Calculated properties

r²SCAN+D4 run on Na6OS2 (P-3m1, no. 164) finished: unit cell volume = 163.6 Å³, number of atoms in the cell = 9
HSE run on KTlPbI4 (Cm, no. 8) finished: unit cell volume = 631.2 Å³, number of atoms in the cell = 14, volume per atom = 45.09 Å³
HSE run on LaScCN2O2 (P3m1, no. 156) finished: unit cell volume (Z = 1) = 99.03 Å³
r²SCAN run on Zr4IrPdP2 (Pm, no. 6) finished: unit cell volume = 145.4 Å³, number of formula units Z = 1, volume per atom = 18.18 Å³
r²SCAN run on ScAl2Si2 (P-3m1, no. 164) finished: unit cell volume = 92.24 Å³, number of formula units Z = 1, volume per atom = 18.45 Å³
HSE run on ZrCoNiZn (F-43m) finished: unit cell volume (Z = 4) = 218.7 Å³, volume per atom = 13.67 Å³
PET-MAD-S 1.6 (machine-learned potential) run on Mg2AsCl (R3m) finished: unit cell volume (hexagonal axes) = 316.4 Å³, number of atoms in the cell = 12
PBE+D3(BJ) run on TaTe2 (R-3m, no. 166) finished: unit cell volume (hexagonal axes) = 232.8 Å³, number of atoms in the cell = 9